First-principles data

compound  symmetry  theory  remark  energy of mixing from Ti3TaCo4Si4 and Nb3TaCo4Si4 in the Pmm2 structure [meV/atom]
TiNb2TaCo4Si4  Pmm2  PET-OMat-S (machine-learned potential)  doubtful: the cell and its end members may not have kept one structure  9.822